Formula, Symmetry, Case, Theory, Remark, Surface formation energy [J/m2]
grattarolaite (Fe3O3(PO4)), -, (02-21) surface, r²SCAN, may be polar, 1.27
Si2B11P, Cm, (40-1) surface, r²SCAN, may be polar, 3.00
Sr3V2O8, R-3m, (11-23) surface, r2SCAN+rVV10, -, 0.93
CrIr4, I4/m, "(001) surface, 5.7 Å film", r2SCAN+rVV10, doubtful: it includes the strain energy of another functional's geometry, 3.27
vanadium carbide (V5C2), P-1, (132) surface, r²SCAN, -, 3.12
Mg6GaSn2 intermetallic, P-62m, (10-10) surface, r²SCAN, -, 0.73
chalcopyrite BeGeAs2, -, (102) surface, r2SCAN+rVV10, -, 1.12
AlB2-type tantalum diboride, -, "(11-20) surface, 6.2 Å thick film", BLYP, doubtful: it includes the strain energy of another functional's geometry, 1.48
yttrium indium nitride (YIn3N4), Cm, (010) surface, r²SCAN, -, 1.36
zinc indium nitride (ZnInN2), I-42d, (213) surface, r2SCAN+rVV10, -, 0.85
La2NiGa6, Fm-3m, "(311) surface, 10.6 Å film", SOGGA, doubtful: it includes the strain energy of another functional's geometry, 1.26
La4As2TeS, Imma, "(110) surface, 9.2 Å film", PBEsol, -, 0.58
TiMnRuAl intermetallic, F-43m, (100) surface, r2SCAN+rVV10, -, 2.36
trirutile zinc antimonate, -, (101) surface, r²SCAN, -, 1.43
CaPb(BO3)2, R-3, (10-14) surface, r²SCAN, -, 0.79
palladium silver boride (Pd6Ag2B), Fm-3m, "(111) surface, 13.9 Å thick film", r2SCAN+SOC, doubtful: it includes the strain energy of another functional's geometry, 1.30
EuSi62S, R3m, (10-11) surface, r²SCAN, -, 1.20
cesium tribromocuprate(II) (CsCuBr3), I4/mmm, "(100) surface, 14.6 Å thick film", PBEsol, -, 0.13
Sc2Ta2W3Re2 intermetallic, P-3m1, (11-23) surface, r2SCAN+rVV10, -, 3.09
TiNbOs, Cmcm, (101) surface, r²SCAN, -, 2.96
AsF5, P63/mmc, (10-12) surface, r2SCAN+rVV10, -, 0.13
In13P11S3, P3, (21-30) surface, r2SCAN+rVV10, may be polar, 0.80
mercury zinc rhenium telluride (Hg8Zn3ReTe12), P1, (011) surface, r2SCAN+rVV10, -, 0.32
YRh3C, Pm-3m, "(111) surface, ending in half a plane of C over YRh3", r²SCAN, -, 1.86
YWN2, Pnma, "(112) surface, ending in N over N and YW", r²SCAN, -, 1.90
dysprosium orthoaluminate (DyAlO3), Pnma, (100) surface, r2SCAN+rVV10, -, 2.00
zirconium aluminum nitride (Zr3Al2N), P4132, (100) surface, r²SCAN, -, 1.99
strontium magnesium silicide (Sr3MgSi8), R32, (13-41) surface, r²SCAN, -, 0.77
YRu2Al10 intermetallic, Cmcm, (001) surface, r²SCAN, -, 1.40
Cd3Hg2S4Te, Imm2, "(010) surface, 8.5 Å thick film", r²SCAN, -, 0.29
copper aluminum molybdenum oxide (CuAlMo2O8), P-1, (012) surface, r²SCAN, perhaps lowered by a distortion, 0.30
niobium antimonide (Nb5Sb4), I4/m, "(110) surface, outermost layer Sb, subsurface Nb", r²SCAN, -, 0.73